First-principles data

formula	space group	system	experiment	theory	remark	surface formation energy [J m⁻²]
PbSe2	Fd-3m	(311) surface	-	r2SCAN meta-GGA	-	0.03
Ta12MoO33	C2	(10-1) surface	-	r2SCAN meta-GGA	-	1.00
Li1 N3 Si2	Pbcn	(110) surface	-	r2SCAN meta-GGA	-	1.82
Al1 Cs1 Te2	I4/mcm	(101) surface, slab thickness = 13.9 Å	-	DFT-LDA	doubtful: it includes the strain energy of another functional's geometry	0.34
Ga3 N5 Sr3	P-1	(100) surface	-	r2SCAN meta-GGA	-	0.91
Mn4 P2 Sc1	P42/mnm	(100) surface, slab thickness = 13.5 Å	-	r2SCAN+rVV10	doubtful: it includes the strain energy of another functional's geometry	2.85
CaZn2AlSi	I-4m2	(100) surface, 10.0 Å film	-	rev-vdW-DF2	doubtful: it includes the strain energy of another functional's geometry	1.02
CuC4ONH7Cl	C2/m	(100) surface, ending in O (out of CuC2ONH2) over H (out of 3 H), C, CH2, 2 H (out of 3 H), CuC2NH2 (out of CuC2ONH2) and 2 Cl	-	r2SCAN+rVV10	-	0.14
MgPt3Ga3	R3m	(0001) surface	-	r2SCAN meta-GGA	-	1.22
Al3 Pd2 U1	P6/mmm	(10-10) surface	-	r2SCAN meta-GGA	-	1.54
rocksalt tantalum(IV) carbide	-	(100) surface	TaC (phase not stated): mean surface energy = 1.29 J/m² (1373 K)	r2SCAN meta-GGA	-	1.68
N4 Ti3 Zr1	Pm-3m	(100) surface	-	r2SCAN meta-GGA	-	1.45
boron monoxide	Pnnm	(130) surface	-	r2SCAN+rVV10	-	0.29
Zr7Pd3	P63mc	(40-41) surface	-	r2SCAN meta-GGA	-	1.68
Al2 Hf3 Nb1	P-3m1	(11-20) surface, slab thickness = 9.5 Å	-	PET-MAD-S 1.6 (machine-learned potential)	-	2.03
B3 Mn4 V1	I4/mcm	(100) surface	-	r2SCAN meta-GGA	-	2.69
KPaO3	R-3c	(10-14) surface	-	r2SCAN meta-GGA	-	1.02
S4 Se1 Zn5	I-4	(132) surface	-	r2SCAN meta-GGA	-	0.52
In2 S2 Te1	I41md	(101) surface	-	r2SCAN+rVV10	may be polar	0.58
anatase-type zirconium oxide	-	(213) surface	ZrO2 (amorphous): mean surface energy = 0.5 J/m² (surface in air, drop solution calorimetry)	r2SCAN meta-GGA	-	1.22
Al1 In2 N3	Cmc21	(100) surface	-	GGA-PBEsol	-	1.61
CrAl4	I4/m	(101) surface, 12.1 Å film	-	HSE06 hybrid DFT	doubtful: it includes the strain energy of another functional's geometry	0.62
Ag1 F2 H1	R-3m	(11-20) surface, slab thickness = 9.2 Å	-	r2SCAN meta-GGA	-	0.25
Mg5 Sn2 Sr1	Immm	(010) surface	-	r2SCAN meta-GGA	-	0.58
Cu1 Ga1 Pt4	C2/m	(100) surface, slab thickness = 11.0 Å	-	PET-MAD-S 1.6 (machine-learned potential)	-	1.66
antimony orthophosphate	P21/m	(001) surface	-	r2SCAN+rVV10	-	0.29
C5 Re4 Ta1	Amm2	(011) surface	-	r2SCAN meta-GGA	-	3.32
Al3 As4 In1	P-43m	(100) surface	-	r2SCAN+rVV10	-	1.16
Si3 Ta4 V1	I4/mcm	(001) surface	-	r2SCAN meta-GGA	-	2.50
RbKN4	C2/m	(010) surface, 8.9 Å film	-	SOGGA	doubtful: it includes the strain energy of another functional's geometry	0.26
Hf2 N3 Ti1	I4/mmm	(001) surface	-	r2SCAN meta-GGA	-	1.28
K2Ge2Se3	C2/m	(31-3) surface	-	r2SCAN+rVV10	-	0.28